DFT results

According to CAM-B3LYP, ordered NaBa0.5Sr0.5As (space group P-4m2, No. 115) has a unit cell volume of 198.3 Å³ and a number of atoms in the cell of 6.
According to r²SCAN, Zr2NbPd (space group P4/mmm, No. 123) has a unit cell volume of 77.28 Å³ and a number of atoms in the cell of 4.
According to r²SCAN, K6Li5TlBa5Zn6GeF36 (space group Cm, No. 8) has a cell volume V (120 atoms) of 1622 Å³.
According to r²SCAN, SrAc2S4 (space group Cmcm, No. 63) has a cell volume V (28 atoms) of 854.3 Å³.